{"formula": "perovskite cesium calcium hydride", "xc": "LAK", "harmonic average of the effective mass of holes over crystal directions [m₀]": 0.958}
{"formula": "rubidium hexabromoantimonate(IV) (Rb2SbBr6)", "sg": "#225", "xc": "r2SCAN+rVV10", "average Bader charge of Rb [e]": 0.87, "average Bader charge of Sb [e]": 1.57, "average Bader charge of Br [e]": -0.55}
{"formula": "Ba2Cd2As3", "sg": "#12", "xc": "r2SCAN + spin-orbit coupling", "remark": "The undoped crystal's own electrons and holes change the coefficient by 10 μV/K or more up to 10¹⁹ per cm³ at 600 K and up to 10¹⁹ at 900 K, and the second set's often at heavier doping and lower temperature too. Those values, of which some even have their sign reversed, hang on the gap, and on giving electrons and holes the same relaxation time. r2SCAN usually makes a gap too narrow. HSE06 gives these bands a gap of 0.65 eV", "intrinsic Seebeck coefficient at 300 K with DOS scattering [uV/K]": -419, "intrinsic Seebeck coefficient at 600 K with DOS scattering [uV/K]": -150, "intrinsic Seebeck coefficient at 900 K with DOS scattering [uV/K]": -76}
{"formula": "C18H12Fe2O7S", "sg": "#2", "xc": "r2SCAN+rVV10", "iron 3d occupation number per atom": 6.8, "occupied Fe 3d band center relative to the valence band maximum [eV]": -1.88, "hydrogen 1s occupation number per atom": 0.7, "occupied H 1s band center relative to the valence band maximum [eV]": -5.86, "carbon 2p occupation number per atom": 2.6, "occupied C 2p band center relative to the valence band maximum [eV]": -5.33}
{"formula": "VCo2Al3", "sg": "#123", "xc": "r2SCAN", "spectral reflectance R(λ) at 450 nm [%]": 51, "spectral reflectance R(λ) at 550 nm [%]": 57, "spectral reflectance R(λ) at 633 nm [%]": 58, "spectral reflectance R(λ) at 650 nm [%]": 58}
{"formula": "CaPbTe2", "sg": "P4/mmm", "xc": "SG4", "harmonic average of the effective mass of holes over crystal directions [m₀]": 0.118, "median photon energy hν for optical transitions [eV]": 2.274}
{"formula": "BaFeCoP2", "sg": "#119", "case": "V_Ba⁰, 25-atom host supercell, chemical potentials taken from the elemental phases", "xc": "rev-vdW-DF2", "remark": "doubtful: it includes the strain energy of another functional's geometry", "energy of formation [eV]": 2.66}
{"formula": "CaPd2F8", "sg": "#12", "xc": "r2SCAN", "largest spin magnetic moment in an atom-centered sphere [μB]": 0.53}
{"formula": "hexagonal strontium nickelate", "case": "uniaxial [1-100] strain of +1.5%", "xc": "r2SCAN+rVV10", "remark": "doubtful", "conduction-band effective mass [m₀]": 1.38}
{"formula": "Cs2UAsSe6", "sg": "#164", "xc": "r2SCAN+rVV10", "DOS at E_F with SOC [per eV per atom]": 0.33}
{"formula": "BaIn", "sg": "#63", "case": "(110)-oriented surface, Ba-terminated, with In, Ba and In beneath", "xc": "r2SCAN", "E_surf [J m-2]": 0.56}
{"formula": "Sr2GaGeN", "sg": "P21/m", "case": "B on Ge's site, in the growth that favours it most", "xc": "r2SCAN with HSE06 band edges", "remark": "further charges may be stable", "E_form at the VBM (q = 0) [eV]": 3.95, "E_form at the VBM (q = -1) [eV]": 3.99}
{"formula": "Zr3Ti3Sn2P", "sg": "P-62m", "xc": "LDA (VWN)", "calculated electronic band gap [eV]": 0.00}
{"formula": "ordered RbLi2P0.5Sb0.5", "sg": "#25", "case": "at the lattice parameters of Cs2Li4PSb", "xc": "mBJ", "calculated electronic band gap [eV]": 1.36}
{"formula": "Ag2CdSiS2Se2", "sg": "#42", "xc": "PBEsol", "remark": "doubtful", "ε(0)": 11.3}
{"formula": "Ca3SbAs", "sg": "#59", "xc": "HSE06 + spin-orbit coupling", "intrinsic Seebeck coefficient at 600 K with DOS scattering [uV/K]": -174, "intrinsic Seebeck coefficient at 900 K with DOS scattering [uV/K]": -68}
{"formula": "pyrochlore lead metastannate", "xc": "r2SCAN", "real part of the relative permittivity at 633 nm": 4.5, "absorptive part ε_2 of the complex permittivity for 633 nm light": 1.7}
{"formula": "Fr2NaBiI6", "sg": "Fm-3m", "xc": "r2SCAN+rVV10", "bismuth 6s occupation number per atom": 2.0, "occupied Bi 6s band center relative to the valence band maximum [eV]": -9.98, "bismuth 6p occupation number per atom": 2.3, "iodine 5p occupation number per atom": 5.5, "occupied I 5p band center relative to the valence band maximum [eV]": -1.05}
{"formula": "Na2CaSnBr6", "sg": "#146", "xc": "r2SCAN+SOC", "remark": "doubtful", "harmonic average of the effective mass of holes over crystal directions [m₀]": 3.971}
{"formula": "RhAu", "sg": "#70", "xc": "PBEsol", "N(E) within ~0.4 eV of E_F [states/eV per atom]": 1.260, "spin polarisation near the Fermi level [%]": -6.26, "highest spin magnetic moment among all atomic sites [μB]": 0.741}
{"formula": "Nd2HfS5", "sg": "#62", "case": "absolute temperature 600 K", "xc": "r2SCAN", "cubic anharmonic force as a percentage of the harmonic force at classical thermal displacements": 22, "percentage contribution of four-phonon processes to the scattering of heat-carrying phonons": 6, "coherence contribution to lattice thermal conductivity in percent": 21}
{"formula": "KNi2In9", "sg": "#191", "case": "spin-orbit: if heavy", "xc": "phonons alone in r2SCAN, at 300 K", "r2SCAN electron-phonon resistivity at 300 K, SOC-corrected where applicable [micro-ohm cm]": 24.06, "electronic mean free path ℓ at T = 300 K from r²SCAN, with any spin–orbit coupling correction included [nm]": 10.1}
{"formula": "C6H4AgNO2", "sg": "#14", "xc": "r2SCAN+rVV10", "Ag-site V_zz [×10²¹ V/m²]": -15.7, "η of the EFG at Ag": 0.84, "N-site V_zz [×10²¹ V/m²]": -6.42, "η of the EFG at N": 0.24, "magnitude of C_Q(N) [MHz]": 3.17, "highest ν_NQR(N) [MHz]": 2.57}
{"formula": "copper(II) tetrachlorogallate (CuGa2Cl8)", "sg": "#14", "xc": "r2SCAN+rVV10", "square root of the per-axis mean-square displacement (MSD) of Cu at 0 K [Å]": 0.057, "square root of the per-axis mean-square displacement (MSD) of Ga at 0 K [Å]": 0.052, "square root of the per-axis mean-square displacement (MSD) of Cl at 0 K [Å]": 0.067}